crystal, functional, convex hull distance ΔE_hull [meV/atom], energy of cohesion [eV per atom], crystallographic density D_x [g cm⁻³], measured
γ-lithium aluminate, r²SCAN, 11, 5.67, 2.63, density = 2.55 g/cm³ (γ)